DFT results

compound; symmetry; theory; cell volume [Å³]; number of atoms in the cell; volume per atom [Å³]
Li2BaCaH6; P4/mmm; r²SCAN+rVV10; 110.0; 10; 11.00